- rhombohedral ordered Sr0.5Ca0.5Te0.5Se0.5 (space group No. 160), tellurium vacancy defect: r2SCAN+rVV10 with HSE06 band edges (remark: further charges may be stable) transition level above valence band (+2/+1) 1.13 eV, transition level below conduction band (+2/+1) 1.28 eV, transition level above valence band (+1/0) 2.08 eV, transition level below conduction band (+1/0) 0.33 eV